rVV10 gives a freestanding sheet of graphite (C) (space group P63/mmc) (1 ML) an energy of cleavage of 0.42 J m⁻². PET-OMat-S+D3(BJ) (machine-learned potential) gives a sheet of PtS2 (space group P-3m1) (2 layers) an energy of cleavage of 0.63 J m⁻². PBE+D3(BJ) predicts that a freestanding sheet of HfTaPtSe6 (space group Cm) (1 ML) has an energy of cleavage of 0.49 J m⁻². PBE+D3(BJ) predicts that a sheet of Hf3ZrSe8 (space group P2/m) (2 layers) has an energy of cleavage of 0.46 J m⁻². PBE+D3(BJ) gives a freestanding sheet of InS (space group P63/mmc) (4 ML) an energy of cleavage of 0.30 J m⁻². r²SCAN+D3(BJ) predicts that a freestanding sheet of Ge5SiAsP5 (space group Cm) (3 ML) has an energy of cleavage of 0.36 J m⁻². PBE+D3(BJ) predicts that a sheet of 1T-SnSe2 (space group P-3m1) (2 layers) has an energy of cleavage of 0.37 J m⁻². MACE-MPA-0+D3(BJ) (machine-learned potential) gives a freestanding sheet of InTe (space group P63/mmc) (2 ML) an energy of cleavage of 0.29 J m⁻². r²SCAN+rVV10 predicts that a sheet of GeH (space group P-3m1) (1 layer) has an energy of cleavage of 0.16 J m⁻². PBE+D3(BJ) predicts that a sheet of NbSe2 (space group P63/mmc) (1 layer) has an energy of cleavage of 0.64 J m⁻². PBE+D3(BJ) predicts that a freestanding sheet of ScSbSeTe2 (space group Cm) (1 ML) has an energy of cleavage of 0.43 J m⁻². PBE+D3(BJ) predicts that a freestanding sheet of NbWS4 (space group Cm) (2 ML) has an energy of cleavage of 0.62 J m⁻². PBE+D3(BJ) predicts that a freestanding sheet of As2Se3 (space group C2/m) (1 ML) has an energy of cleavage of 0.50 J m⁻². SevenNet-l3i5+D3(BJ) (machine-learned potential) predicts that a freestanding sheet of BiGaCS (space group R3m) (1 ML) has an energy of cleavage of 0.36 J m⁻². r²SCAN+D3(BJ) gives a freestanding sheet of SrBiS2F (space group P4/nmm) (1 ML) an energy of cleavage of 0.58 J m⁻². rev-vdW-DF2 predicts that a freestanding sheet of ordered GeS0.5Se0.5 (space group Pmc21) (1 ML) has an energy of cleavage of 0.50 J m⁻². PET-OMAD-S+D3(BJ) (machine-learned potential) predicts that a freestanding sheet of ZrSSe (space group P3m1) (1 ML) has an energy of cleavage of 0.71 J m⁻². PBE+D3(BJ) gives a freestanding sheet of rhombohedral Sb2Se3 (space group R-3m) (1 ML) an energy of cleavage of 0.42 J m⁻². rev-vdW-DF2 predicts that a freestanding sheet of BN (space group P-6m2) (5 ML) has an energy of cleavage of 0.38 J m⁻². r²SCAN+D3(BJ) predicts that a freestanding sheet of Bi2S3 (space group R-3m) (3 ML) has an energy of cleavage of 0.31 J m⁻². PBE+D3(BJ) gives a freestanding sheet of portlandite (CaH2O2) (3 ML) an energy of cleavage of 0.51 J m⁻². PBE+D3(BJ) predicts that a sheet of W4S7Te (space group Cm) (2 layers) has an energy of cleavage of 0.58 J m⁻². PBE+D3(BJ) gives a sheet of NbMoS4 (space group C2/m) (2 layers) an energy of cleavage of 0.60 J m⁻². PET-OMAD-S+D3(BJ) (machine-learned potential) predicts that a freestanding sheet of ordered Cd0.5Mg0.5Cl2 (space group C2/m) (1 ML) has an energy of cleavage of 0.28 J m⁻². PBE+D3(BJ) gives a sheet of Sn2S3Se (space group Cm) (4 layers) (remark: doubtful: the cell may not be fully relaxed) an energy of cleavage of 0.35 J m⁻². PBE+D3(BJ) gives a sheet of Sn4S5Se3 (space group Pm) (2 layers) an energy of cleavage of 0.36 J m⁻². LDA predicts that a freestanding sheet of TiS2 (space group P63/mmc) (1 ML) has an energy of cleavage of 0.31 J m⁻². r²SCAN+rVV10 gives a freestanding sheet of Janus SnSSe (space group P3m1) (2 ML) an energy of cleavage of 0.28 J m⁻². PBE+D3(BJ) gives a freestanding sheet of BiSb3Se2Te4 (space group Cm) (2 ML) an energy of cleavage of 0.45 J m⁻². LDA predicts that a freestanding sheet of WS2 (space group P63/mmc) (5 ML) has an energy of cleavage of 0.20 J m⁻². PET-OMAD-S+D3(BJ) (machine-learned potential) predicts that a freestanding sheet of AgInI4 (space group P2/m) (3 ML) has an energy of cleavage of 0.44 J m⁻². optB88-vdW gives a sheet of Mg2H2O3 (space group P-3m1) (1 layer) an energy of cleavage of 0.53 J m⁻².